hexagonal MoTiSi$_{2}$ (P$\bar{6}$m2) by PBEsol => ΔE$_{f}$ -0.44 eV atom⁻¹
LaCl9 (P3) by r2SCAN+rVV10 => ΔE$_{f}$ -1.19 eV atom⁻¹
monoclinic Na$_{5}$Ir$_{2}$HF$_{12}$ (C2) by PBEsol => ΔE$_{f}$ -2.04 eV atom⁻¹
orthorhombic NiYbC$_{2}$ (Amm2) by r²SCAN => ΔE$_{f}$ -0.36 eV atom⁻¹
KFeI4 (P-1) by r2SCAN+rVV10 => ΔE$_{f}$ -0.78 eV atom⁻¹
cubic Ir$_{2}$ZnSe$_{4}$ (Fd$\bar{3}$m) by r²SCAN => ΔE$_{f}$ -0.49 eV atom⁻¹
NaS4I (I41/amd) by PBEsol => ΔE$_{f}$ -0.15 eV atom⁻¹
Ba2BiIrO6 (R-3) by PBE => ΔE$_{f}$ -1.71 eV atom⁻¹
Bi2O3 (Pnma) by PBE => ΔE$_{f}$ -1.15 eV atom⁻¹ [experiment: Bi2O3 (P21/c): formation enthalpy -577 kJ/mol (298 K)]
orthorhombic AlVB (Cmcm) by r²SCAN => ΔE$_{f}$ -0.58 eV atom⁻¹
orthorhombic CuRbO$_{2}$ (Cmcm) by r²SCAN => ΔE$_{f}$ -1.14 eV atom⁻¹
hexagonal InPtCe (P$\bar{6}$2m) by PBE => ΔE$_{f}$ -0.92 eV atom⁻¹
vacancy-ordered double perovskite cesium tellurium iodide by r2SCAN+rVV10 => ΔE$_{f}$ -0.95 eV atom⁻¹
orthorhombic Sn$_{2}$Pt$_{3}$Mg$_{3}$Ge (Imm2) by r²SCAN => ΔE$_{f}$ -0.69 eV atom⁻¹
tetragonal ThYSbTe (P4/mmm) by r²SCAN => ΔE$_{f}$ -1.30 eV atom⁻¹
tetragonal GaTa$_{7}$ (P4/mmm) by r²SCAN => ΔE$_{f}$ -0.10 eV atom⁻¹